Formula, Symmetry, Case, Method, Result
β-CuNb2O6, -, temp. 300 K, DFT-r2SCAN, a-axis lattice thermal conductivity of a single 100 nm grain 2.8 W m-1 K-1; lattice thermal conductivity κ_L of an individual 100 nm crystallite along the b axis 4.2 W m-1 K-1; lattice thermal conductivity along the c axis within a single 100 nm grain 4.0 W m-1 K-1
BiZnF5, C2/c, electrons, r²SCAN + SOC, peak τ-scaled power factor σS²/τ at 300 K 8.2 ×10¹⁰ W/(m K² s); peak τ-scaled power factor σS²/τ at 600 K 17 ×10¹⁰ W/(m K² s); peak τ-scaled power factor σS²/τ at 900 K 20 ×10¹⁰ W/(m K² s)
Ca3SeO6, R-3, -, DFT-HSE06, computed E_g 4.23 eV
BaBi2O24Ru8, No. 8, -, r²SCAN+rVV10, energy barrier for interlayer sliding 1.53 meV/Å^2
half-Heusler HfRhSb, -, holes, HSE06 + SOC, thermopower at 300 K for a doping level of 1e+18 cm⁻³ 524 μV/K; thermopower at 300 K for a doping level of 1e+19 cm⁻³ 328 μV/K; thermopower at 300 K for a doping level of 1e+20 cm⁻³ 154 μV/K; thermopower at 300 K for a doping level of 1e+21 cm⁻³ 41 μV/K
Bi3NbO7, No. 2, conduction electrons, HSE06 + SOC, thermopower at 300 K for a doping level of 1e+18 cm⁻³ -664 μV/K; thermopower at 300 K for a doping level of 1e+19 cm⁻³ -466 μV/K; thermopower at 300 K for a doping level of 1e+20 cm⁻³ -271 μV/K; thermopower at 300 K for a doping level of 1e+21 cm⁻³ -94 μV/K
GaO3V, No. 194, -, r²SCAN+U and HSE06, frequency of the highest polar LO mode 761 cm⁻¹
Cu2MgS2Se2Si, No. 5, -, DFT-r2SCAN, formation energy relative to the convex hull 22 meV/atom; cohesion energy 3.88 eV/atom; density 4.13 g cm⁻³